DFT results

We ran r2SCAN on monoclinic Ru2O5 [C2/m, no. 12] (at 300 K) and found that its ω at 50% κ_ph accumulation is 72 cm-1 and its ω at 90% κ_ph accumulation is 200 cm-1.